Within SevenNet-l3i5 (machine-learned potential), V3TaB4 [P-1] is found to have a unit-cell volume of 155.8 Å³, a number of atoms in the cell of 16 and a volume per atom of 9.739 Å³. Within r2SCAN+U, TiKF4 [Amm2] is found to have a unit-cell volume (Z = 2) of 196.8 Å³. Within r2SCAN, In7Au4Y3 [C2/m] is found to have a unit-cell volume (28 atoms) of 639.2 Å³. Ta3NbZn4 [I4mm] was studied in HSE03, where its unit-cell volume equals 271.9 Å³ and its number of formula units Z equals 2. Al3PAs2 [Imm2] was studied in PBEsol, where its unit-cell volume equals 264.7 Å³ and its number of atoms in the cell equals 12. Within r2SCAN+rVV10, Sc2O2Te [P21/m] is found to have a unit-cell volume of 169.1 Å³ and a number of atoms in the cell of 10. Within PBEsol, CuPt2Mo [P4/mmm] is found to have a unit-cell volume (Z = 1) of 56.23 Å³. Within r2SCANh, CaAl2Si2O7(OH)2·H2O [Cmcm] is found to have a unit-cell volume of 670.3 Å³ and a number of atoms in the cell of 76. Within EAM (force field), CoFe4 [C2/m] is found to have a unit-cell volume of 115.8 Å³, a number of atoms in the cell of 10 and a volume per atom of 11.58 Å³. Within PET-OMAD-S (machine-learned potential), AgCd [Pm-3m] is found to have a unit-cell volume of 36.21 Å³ and a number of atoms in the cell of 2. Hf3Sc4O12 [R-3] was studied in HSE06, where its unit-cell volume (hexagonal axes) equals 1318 Å³ and its number of formula units Z equals 6. Ga3AlO6 [Cm] was studied in PBE, where its unit-cell volume equals 212.0 Å³ and its number of formula units Z equals 2. Within r2SCAN+rVV10, Ca3Ag2K2Br10 [C2/m] is found to have a unit-cell volume (34 atoms) of 1006 Å³. ordered TlAlS0.5Se1.5 [P3m1] was studied in PBE+D3(BJ), where its unit-cell volume equals 209.6 Å³ and its number of atoms in the cell equals 8. Cr2NiLi3O6 [P-1] was studied in r2SCAN+U, where its unit-cell volume equals 103.3 Å³, its number of formula units Z equals 1 and its volume per atom equals 8.610 Å³. Within rev-vdW-DF2, TaCrTe4 [P-6m2] (remark: doubtful: the cells may be in different spin or electronic states, so their differences needn't come from the stated change) is found to have a unit-cell volume of 157.2 Å³ and a number of atoms in the cell of 6.